Formula  Symmetry  System  Method  Minimum optical phonon frequency ω<sub>min</sub> at the Γ point (imaginary modes negative) [cm⁻¹]
Ti<sub>3</sub>RuCN  Imm2  -  GGA-PBEsol  88.19
In<sub>3</sub>AlN<sub>3</sub>As  Cm  constrained to the In<sub>3</sub>AlN<sub>3</sub>P lattice  PET-OMat-S (machine-learned potential)  85.86
Ga<sub>4</sub>N<sub>3</sub>As  Pmm2  -  r2SCAN meta-GGA  94.54
Ca2Ge4AsP3  Pm  +2.25% shear strain between [010] and [001]  r2SCAN+rVV10  72.38
MgHfRuRh  F-43m  -  PET-MAD-S 1.6 (machine-learned potential)  158.0
ScPtGa  P6<sub>3</sub>/mmc  -  BEEF-vdW  55.73
WRu<sub>3</sub>  P4/mmm  -  rev-vdW-DF2  101.2
W  Pm-3n  +2.4% biaxial strain in the (110) plane  EAM (force field)  89.52
PdGe  P2<sub>1</sub>3  P = 10 GPa  HSE12s  63.17
CaClI  C2/m  under uniaxial strain of -3% in the [001] direction  HSE06+D3  43.79
Cu<sub>2</sub>AuIn  P4/mmm  -  PET-OMat-S (machine-learned potential)  59.70
CsCl-type CoSi  Pm-3m  (001) biaxial strain, ε = -2.25%  PET-OMat-S (machine-learned potential)  255.2
YPdAs  P6<sub>3</sub>mc  -  GGA-PBEsol  85.35
H  Pa-3  P = 4 GPa  r2SCAN+D3(BJ)  156.6
V<sub>6</sub>WSn  Pm-3  -  PET-OMat-S (machine-learned potential)  96.19
Ta2Ir  I4/mcm  -  PET-OMat-S (machine-learned potential)  67.79